HSE06 + spin-orbit coupling run on Zn₄B₆O₁₃ (I4̄3m, cubic), n-type conduction finished: highest power factor normalised by the relaxation time at 300 K = 3.2 ×10¹⁰ W/(m K² s), highest power factor normalised by the relaxation time at 600 K = 8.5 ×10¹⁰ W/(m K² s), highest power factor normalised by the relaxation time at 900 K = 14 ×10¹⁰ W/(m K² s)
HSE06 + spin-orbit coupling run on Mg₂V₂O₇ (C2/c, monoclinic), p-type conduction (remark: The holes are so heavy that they may hop rather than move in bands, which the calculation assumes) finished: highest power factor normalised by the relaxation time at 300 K = 8.0 ×10¹⁰ W/(m K² s)
HSE06 + spin-orbit coupling run on Sr₂GeSe₂S₂ (Ama2, orthorhombic), p-type conduction finished: highest power factor normalised by the relaxation time at 300 K = 10 ×10¹⁰ W/(m K² s), highest power factor normalised by the relaxation time at 600 K = 17 ×10¹⁰ W/(m K² s), highest power factor normalised by the relaxation time at 900 K = 19 ×10¹⁰ W/(m K² s)
HSE06 + spin-orbit coupling run on KSnSb (P6₃mc, hexagonal), n-type conduction finished: highest power factor normalised by the relaxation time at 300 K = 16 ×10¹⁰ W/(m K² s), highest power factor normalised by the relaxation time at 600 K = 45 ×10¹⁰ W/(m K² s), highest power factor normalised by the relaxation time at 900 K = 80 ×10¹⁰ W/(m K² s)
r2SCAN + spin-orbit coupling run on orthorhombic MgSnN₂, p-type conduction finished: highest power factor normalised by the relaxation time at 300 K = 11 ×10¹⁰ W/(m K² s), highest power factor normalised by the relaxation time at 600 K = 28 ×10¹⁰ W/(m K² s), highest power factor normalised by the relaxation time at 900 K = 41 ×10¹⁰ W/(m K² s)
r2SCAN + spin-orbit coupling run on ErAl₃(BO₃)₄ (R32, rhombohedral), p-type conduction (remark: The holes are so heavy that they may hop rather than move in bands, which the calculation assumes) finished: highest power factor normalised by the relaxation time at 300 K = 2.8 ×10¹⁰ W/(m K² s), highest power factor normalised by the relaxation time at 600 K = 5.1 ×10¹⁰ W/(m K² s), highest power factor normalised by the relaxation time at 900 K = 9.1 ×10¹⁰ W/(m K² s)
HSE06 + spin-orbit coupling run on K₂BaMo₂O₈ (R3̄m, rhombohedral), n-type conduction finished: highest power factor normalised by the relaxation time at 300 K = 12 ×10¹⁰ W/(m K² s), highest power factor normalised by the relaxation time at 600 K = 16 ×10¹⁰ W/(m K² s), highest power factor normalised by the relaxation time at 900 K = 16 ×10¹⁰ W/(m K² s)
HSE06 + spin-orbit coupling run on matlockite-type PbIF, n-type conduction finished: highest power factor normalised by the relaxation time at 300 K = 8.4 ×10¹⁰ W/(m K² s), highest power factor normalised by the relaxation time at 600 K = 24 ×10¹⁰ W/(m K² s), highest power factor normalised by the relaxation time at 900 K = 38 ×10¹⁰ W/(m K² s)
HSE06 + spin-orbit coupling run on half-Heusler YAuPb, n-type conduction finished: highest power factor normalised by the relaxation time at 300 K = 10 ×10¹⁰ W/(m K² s), highest power factor normalised by the relaxation time at 600 K = 33 ×10¹⁰ W/(m K² s), highest power factor normalised by the relaxation time at 900 K = 65 ×10¹⁰ W/(m K² s)
r2SCAN + spin-orbit coupling run on Ba₂Ca₂BiSbO (I4mm, tetragonal), p-type conduction (remark: The undoped crystal's own electrons and holes change the coefficient by 10 μV/K or more up to 10¹⁹ per cm³ at 600 K and up to 10¹⁹ at 900 K, and the second set's often at heavier doping and lower temperature too. Those values hang on the gap, and on giving electrons and holes the same relaxation time. r2SCAN usually makes a gap too narrow. HSE06 gives these bands a gap of 0.39 eV) finished: highest power factor normalised by the relaxation time at 300 K = 4.1 ×10¹⁰ W/(m K² s), highest power factor normalised by the relaxation time at 600 K = 8.9 ×10¹⁰ W/(m K² s), highest power factor normalised by the relaxation time at 900 K = 12 ×10¹⁰ W/(m K² s)
r2SCAN + spin-orbit coupling run on YOF (Fddd, orthorhombic), p-type conduction finished: highest power factor normalised by the relaxation time at 300 K = 25 ×10¹⁰ W/(m K² s), highest power factor normalised by the relaxation time at 600 K = 39 ×10¹⁰ W/(m K² s), highest power factor normalised by the relaxation time at 900 K = 40 ×10¹⁰ W/(m K² s)
r2SCAN + spin-orbit coupling run on costibite (CoSbS), n-type conduction (remark: The undoped crystal's own electrons and holes change the coefficient by 10 μV/K or more up to 10²⁰ per cm³ at 300 K, up to 10²⁰ at 600 K and up to 10²¹ at 900 K, and the second set's often at heavier doping and lower temperature too. Those values, of which some even have their sign reversed, hang on the overlap, and on giving electrons and holes the same relaxation time. r2SCAN can close a real gap. HSE06 gives these bands a gap of 0.58 eV) finished: highest power factor normalised by the relaxation time at 300 K = 8.1 ×10¹⁰ W/(m K² s), highest power factor normalised by the relaxation time at 600 K = 32 ×10¹⁰ W/(m K² s), highest power factor normalised by the relaxation time at 900 K = 55 ×10¹⁰ W/(m K² s)
HSE06 + spin-orbit coupling run on CaTi₂O₅ (Pmmn, orthorhombic), p-type conduction finished: highest power factor normalised by the relaxation time at 300 K = 18 ×10¹⁰ W/(m K² s)
HSE06 + spin-orbit coupling run on ZnTe (P6422), holes finished: highest power factor normalised by the relaxation time at 300 K = 6.0 ×10¹⁰ W/(m K² s), highest power factor normalised by the relaxation time at 600 K = 15 ×10¹⁰ W/(m K² s), highest power factor normalised by the relaxation time at 900 K = 25 ×10¹⁰ W/(m K² s)
r2SCAN + spin-orbit coupling run on skutterudite CoAs3 (Im-3), holes (remark: The undoped crystal's own electrons and holes change the coefficient by 10 μV/K or more up to 10¹⁹ per cm³ at 600 K and up to 10¹⁹ at 900 K, and the second set's often at heavier doping and lower temperature too. Those values hang on the gap, and on giving electrons and holes the same relaxation time. r2SCAN usually makes a gap too narrow. HSE06 gives these bands a gap of 0.58 eV) finished: highest power factor normalised by the relaxation time at 300 K = 0.87 ×10¹⁰ W/(m K² s), highest power factor normalised by the relaxation time at 600 K = 2.9 ×10¹⁰ W/(m K² s), highest power factor normalised by the relaxation time at 900 K = 5.7 ×10¹⁰ W/(m K² s)
r2SCAN + spin-orbit coupling run on SrPd (Cmcm, orthorhombic), n-type conduction (remark: The undoped crystal's own electrons and holes change the coefficient by 10 μV/K or more up to 10²⁰ per cm³ at 300 K, up to 10²¹ at 600 K and up to 10²¹ at 900 K, and the second set's often at heavier doping and lower temperature too. Those values hang on the overlap, and on giving electrons and holes the same relaxation time) finished: highest power factor normalised by the relaxation time at 300 K = 15 ×10¹⁰ W/(m K² s), highest power factor normalised by the relaxation time at 600 K = 28 ×10¹⁰ W/(m K² s), highest power factor normalised by the relaxation time at 900 K = 36 ×10¹⁰ W/(m K² s)
HSE06 + spin-orbit coupling run on Cu2ZnSiS4 (Pc), electrons finished: highest power factor normalised by the relaxation time at 300 K = 12 ×10¹⁰ W/(m K² s), highest power factor normalised by the relaxation time at 600 K = 31 ×10¹⁰ W/(m K² s), highest power factor normalised by the relaxation time at 900 K = 50 ×10¹⁰ W/(m K² s)
r2SCAN + spin-orbit coupling run on 6H-CdI₂ (P3̄m1, trigonal), p-type conduction finished: highest power factor normalised by the relaxation time at 600 K = 28 ×10¹⁰ W/(m K² s), highest power factor normalised by the relaxation time at 900 K = 39 ×10¹⁰ W/(m K² s)
HSE06 + spin-orbit coupling run on orthorhombic Bi₂S₃, n-type conduction finished: highest power factor normalised by the relaxation time at 300 K = 4.8 ×10¹⁰ W/(m K² s), highest power factor normalised by the relaxation time at 600 K = 10 ×10¹⁰ W/(m K² s), highest power factor normalised by the relaxation time at 900 K = 15 ×10¹⁰ W/(m K² s)
HSE06 + spin-orbit coupling run on Cu₃AuS₂ (P1, triclinic), n-type conduction finished: highest power factor normalised by the relaxation time at 300 K = 6.8 ×10¹⁰ W/(m K² s), highest power factor normalised by the relaxation time at 600 K = 20 ×10¹⁰ W/(m K² s), highest power factor normalised by the relaxation time at 900 K = 36 ×10¹⁰ W/(m K² s)
r2SCAN + spin-orbit coupling run on Ba₂Ca₂Sb₂S (I4/mmm, tetragonal), n-type conduction (remark: The undoped crystal's own electrons and holes change the coefficient by 10 μV/K or more up to 10¹⁸ per cm³ at 900 K, and the second set's often at heavier doping and lower temperature too. Those values hang on the gap, and on giving electrons and holes the same relaxation time. r2SCAN usually makes a gap too narrow. HSE06 gives these bands a gap of 0.88 eV) finished: highest power factor normalised by the relaxation time at 300 K = 2.9 ×10¹⁰ W/(m K² s), highest power factor normalised by the relaxation time at 600 K = 7.6 ×10¹⁰ W/(m K² s)
HSE06 + spin-orbit coupling run on cinnabar (HgS), n-type conduction finished: peak relaxation-time-normalized power factor at 300 K with S at least 100 μV K⁻¹ in absolute value = 3.3 ×10¹⁰ W/(m K² s), peak relaxation-time-normalized power factor at 600 K with S at least 100 μV K⁻¹ in absolute value = 9.5 ×10¹⁰ W/(m K² s), peak relaxation-time-normalized power factor at 900 K with S at least 100 μV K⁻¹ in absolute value = 39 ×10¹⁰ W/(m K² s)
HSE06 + spin-orbit coupling run on Li₆MoN₄ (P4₂/nmc, tetragonal), p-type conduction finished: peak relaxation-time-normalized power factor at 300 K with S at least 100 μV K⁻¹ in absolute value = 13 ×10¹⁰ W/(m K² s)
r2SCAN + spin-orbit coupling run on MgP₂O₆ (C2/c, monoclinic), n-type conduction finished: highest power factor normalised by the relaxation time at 300 K = 3.0 ×10¹⁰ W/(m K² s), highest power factor normalised by the relaxation time at 600 K = 8.3 ×10¹⁰ W/(m K² s), highest power factor normalised by the relaxation time at 900 K = 15 ×10¹⁰ W/(m K² s)
r2SCAN + spin-orbit coupling run on CsBrO₃ (R3m, rhombohedral), p-type conduction finished: highest power factor normalised by the relaxation time at 300 K = 7.1 ×10¹⁰ W/(m K² s), highest power factor normalised by the relaxation time at 600 K = 19 ×10¹⁰ W/(m K² s), highest power factor normalised by the relaxation time at 900 K = 22 ×10¹⁰ W/(m K² s)
HSE06 + spin-orbit coupling run on ordered ZnTe₀.₅Se₀.₅ (P3m1, trigonal), n-type conduction finished: highest power factor normalised by the relaxation time at 300 K = 1.5 ×10¹⁰ W/(m K² s), highest power factor normalised by the relaxation time at 600 K = 4.2 ×10¹⁰ W/(m K² s), highest power factor normalised by the relaxation time at 900 K = 7.5 ×10¹⁰ W/(m K² s)
HSE06 + spin-orbit coupling run on HfRh₃B (Pm3̄m, cubic), n-type conduction finished: highest power factor normalised by the relaxation time at 300 K = 4.3 ×10¹⁰ W/(m K² s), highest power factor normalised by the relaxation time at 600 K = 12 ×10¹⁰ W/(m K² s), highest power factor normalised by the relaxation time at 900 K = 23 ×10¹⁰ W/(m K² s)
HSE06 + spin-orbit coupling run on AgCdAlTe3 (Cm), electrons finished: highest power factor normalised by the relaxation time at 300 K = 8.9 ×10¹⁰ W/(m K² s), highest power factor normalised by the relaxation time at 600 K = 24 ×10¹⁰ W/(m K² s), highest power factor normalised by the relaxation time at 900 K = 39 ×10¹⁰ W/(m K² s)
r2SCAN + spin-orbit coupling run on C₇H₉N₂NaO₆ (P1̄, triclinic), n-type conduction (remark: The undoped crystal's own electrons and holes change the coefficient by 10 μV/K or more up to 10¹⁹ per cm³ at 900 K, and the second set's often at heavier doping and lower temperature too. Those values hang on the gap, and on giving electrons and holes the same relaxation time. r2SCAN usually makes a gap too narrow. HSE06 gives these bands a gap of 2.17 eV; The electrons are so heavy that they may hop rather than move in bands, which the calculation assumes) finished: highest power factor normalised by the relaxation time at 300 K = 1.3 ×10¹⁰ W/(m K² s), highest power factor normalised by the relaxation time at 600 K = 1.7 ×10¹⁰ W/(m K² s), highest power factor normalised by the relaxation time at 900 K = 2.2 ×10¹⁰ W/(m K² s)
HSE06 + spin-orbit coupling run on ZnAs2O4 (P21/c), holes finished: highest power factor normalised by the relaxation time at 300 K = 13 ×10¹⁰ W/(m K² s), highest power factor normalised by the relaxation time at 600 K = 24 ×10¹⁰ W/(m K² s), highest power factor normalised by the relaxation time at 900 K = 33 ×10¹⁰ W/(m K² s)
r2SCAN + spin-orbit coupling run on CsSmS₂ (R3̄m, rhombohedral), p-type conduction finished: peak relaxation-time-normalized power factor at 300 K with S at least 100 μV K⁻¹ in absolute value = 7.9 ×10¹⁰ W/(m K² s)
HSE06 + spin-orbit coupling run on Bi2Te3 (P-3m1), holes finished: highest power factor normalised by the relaxation time at 300 K = 11 ×10¹⁰ W/(m K² s)